First-principles data

| Formula | Space group | Theory | Net moment [μB/formula unit] |
|---|---|---|---|
| cubic Co2FeAl | Fm-3m, #225 | PBE | 4.98 |
| tetragonal La5GeSi2 | I4/mcm, #140 | r²SCAN | 1.0 |